Calculated properties

cubic LaB$_6$ in #221 by MACE-MPA-0 (machine-learned potential) → energy of formation -0.58 eV/atom; vs lab value: formation enthalpy -400.4 kJ/mol (298 K, solution calorimetry in Pt)